First-principles data

Calculations on antifluorite K2Te with r²SCAN+D4 yield a volume of the unit cell of 542.7 Å³, a number of formula units Z of 4 and a volume per atom of 45.23 Å³.

Calculations on WCo2Ni (space group I4/mmm) with r²SCAN yield a volume of the unit cell of 93.44 Å³, a number of formula units Z of 2 and a volume per atom of 11.68 Å³.

With HSEsol, we obtain for thiogallate-type CdAl2S4 a volume of the unit cell of 311.9 Å³, a number of formula units Z of 2 and a volume per atom of 22.28 Å³.

With PBEsol+D3(BJ), we obtain for orthorhombic AgNCO (space group Cmcm) (remark: doubtful: it relaxed to a cell whose proportions differ from the given one's by over 8%) a volume of the unit cell of 220.8 Å³ and a number of formula units Z of 4.

Calculations on zinc blende SiGe with rSCAN yield a volume of the unit cell of 171.2 Å³ and a number of formula units Z of 4.

With SevenNet-l3i5 (machine-learned potential), we obtain for ScGaN2 (space group C2/m) a volume of the unit cell of 258.5 Å³, a number of atoms in the cell of 24 and a volume per atom of 10.77 Å³.

Calculations on cubic SrCaPtZn (space group F-43m) with GGA-PBEsol yield a volume of the unit cell (Z = 4) of 373.5 Å³.

With PET-OMAD-S (machine-learned potential), we obtain for cubic antiperovskite Ca3NSb a volume of the unit cell of 110.7 Å³, a number of formula units Z of 1 and a volume per atom of 22.14 Å³.

With GGA-PBEsol, we obtain for tetragonal V13Co3 (space group P4/mmm) a volume of the unit cell (Z = 1) of 195.5 Å³.

Calculations on inverse spinel NiMn2O4 (space group Imma) with r²SCAN+U yield a volume of the unit cell of 296.8 Å³ and a number of formula units Z of 4.

With GGA-PBEsol, we obtain for orthorhombic V2PbGe (space group Pmmm) a volume of the unit cell (Z = 1) of 66.26 Å³.

With Stillinger-Weber (force field), we obtain for trigonal Zn2SeTe (space group P3m1) a volume of the unit cell (12 atoms) of 306.7 Å³.

Calculations on rhombohedral Sb2Se2Te (space group R3m) with SevenNet-l3i5+D3(BJ) (machine-learned potential) yield a volume of the unit cell (hexagonal axes) of 415.0 Å³ and a number of formula units Z of 3.

Calculations on Ta2AlC MAX phase with GGA-PBEsol yield a volume of the unit cell (8 atoms) of 112.9 Å³ and a volume per atom of 14.11 Å³.

With r²SCAN, we obtain for tetragonal Ba2HfSe4 (space group I4/mmm) a volume of the unit cell of 437.6 Å³ and a number of formula units Z of 2.

Calculations on cubic Au4NBr (space group P-43m) with revPBE yield a volume of the unit cell (Z = 1) of 148.9 Å³.